Simulation summary

Task: estimate the HSE06 result for BaLaCu2Zn2 (P-3m1).
Answer: cell volume V 149.7 Å³ and number of formula units Z 1

Task: estimate the r2SCAN result for Sr3TeO4Br2 (Amm2).
Answer: unit cell volume (Z = 2) 429.0 Å³

Task: estimate the PBEsol result for NbSbF (R3m).
Answer: unit cell volume (hexagonal axes, 9 atoms) 178.9 Å³

Q: What does PET-OMAD-S (machine-learned potential) give for SrMg2Rh (Cmcm)?
A: The unit cell volume is 379.8 Å³ and the number of formula units Z is 4.

Q: What does HSE06+D3 give for Bi3SbSeTe5 (R3m)?
A: The volume of the unit cell (hexagonal axes) is 988.0 Å³ and the number of formula units Z is 3.

Task: estimate the optPBE-vdW result for Cu8Ag (I4/mmm).
Answer: cell volume V 231.1 Å³ and number of formula units Z 2

Q: What does MACE-MPA-0 (machine-learned potential) give for IrV3O8 (C2/m)?
A: The unit cell volume is 253.6 Å³ and the number of atoms in the cell is 24.

Task: estimate the WC result for TiIn6 (Fm-3m).
Answer: unit cell volume (28 atoms) 657.7 Å³

Q: What does r2SCAN+D3(BJ)-ATM give for BaPt4Au (P-6m2)?
A: The cell volume V (Z = 1) is 117.9 Å³.

Q: What does PBEsol give for NaZr3Nb6N6S6 (P-31m)?
A: The unit cell volume (22 atoms) is 337.0 Å³.

Q: What does PET-OMAD-S (machine-learned potential) give for Y3Au2Zn3 (Cmcm)?
A: The volume of the conventional unit cell is 661.8 Å³ and the number of formula units Z is 4.

Q: What does HISS give for YRh2NiB (P4/mmm)?
A: The volume of the unit cell (Z = 1) is 68.11 Å³.

Q: What does r2SCAN give for CaP2N4 (Cc)?
A: The cell volume is 326.1 Å³ and the number of formula units Z is 4.

Q: What does PET-OMat-S+D3(BJ) (machine-learned potential) give for BaIBr (F-43m)?
A: The cell volume is 511.1 Å³, the number of formula units Z is 4 and the volume per atom is 42.60 Å³.

Q: What does LDA give for LiHfPtGa (F-43m)?
A: The unit-cell volume (Z = 4) is 234.4 Å³ and the volume per atom is 14.65 Å³.

Q: What does PBE give for Tl3NbSe4 (I-43m)?
A: The cell volume is 516.8 Å³ and the number of formula units Z is 2.

Task: estimate the r2SCAN result for Y3ScC2 (R-3m).
Answer: unit cell volume (hexagonal axes, Z = 6) 785.4 Å³

Task: estimate the r2SCAN result for Sr2AuBiO6 (C2/m).
Answer: volume of the unit cell 304.4 Å³, number of formula units Z 2 and volume per atom 15.22 Å³

Task: estimate the SevenNet-0 (machine-learned potential) result for ZrTi3N2 (Amm2).
Answer: volume of the conventional unit cell 159.6 Å³ and number of formula units Z 2

Task: estimate the r2SCAN result for GdSnTaO6 (P21/c).
Answer: volume of the conventional unit cell (Z = 4) 452.9 Å³

Q: What does r2SCAN give for Mg2Ga3Al2 (P-1)?
A: The unit-cell volume (Z = 1) is 127.2 Å³ and the volume per atom is 18.17 Å³.

Task: estimate the HSEsol result for CsGe2Br5 (P1).
Answer: unit cell volume (Z = 1) 274.8 Å³ and volume per atom 34.35 Å³

Task: estimate the r2SCAN result for La3Co7Zn2 (R-3m).
Answer: unit cell volume (hexagonal axes, Z = 3) 591.8 Å³ and volume per atom 16.44 Å³

Task: estimate the r2SCAN result for Na2TcO4 (Fd-3m).
Answer: volume of the unit cell (56 atoms) 740.9 Å³ and volume per atom 13.23 Å³

Task: estimate the PBEsol result for Au6Cu3Ga2 (P-1).
Answer: cell volume (11 atoms) 168.3 Å³ and volume per atom 15.30 Å³

Q: What does PBEsol give for ordered Cd0.75Hg0.25Te (P-43m)?
A: The unit cell volume is 272.1 Å³ and the number of atoms in the cell is 8.

Task: estimate the HSE06 result for NaCaAs (F-43m).
Answer: volume of the conventional unit cell (12 atoms) 333.5 Å³

Task: estimate the PET-OMat-S (machine-learned potential) result for HfWO4 (P-421m) (remark: doubtful: it relaxed to a cell whose proportions differ from the given one's by over 8%).
Answer: cell volume V (Z = 2) 150.8 Å³

Task: estimate the PBE result for ZrSi5N8 (I-4).
Answer: conventional cell volume 300.2 Å³ and number of atoms in the cell 28

Task: estimate the MACE-MPA-0 (machine-learned potential) result for SrCaCu4O4 (I-4m2).
Answer: unit cell volume 287.3 Å³ and number of formula units Z 2

Task: estimate the r2SCAN+rVV10 result for InSb (R-3m).
Answer: volume of the unit cell (hexagonal axes, Z = 12) 840.5 Å³

Q: What does r2SCAN+D3(BJ)-ATM give for Sc3AlO (Cmmm)?
A: The cell volume V is 335.2 Å³ and the number of formula units Z is 4.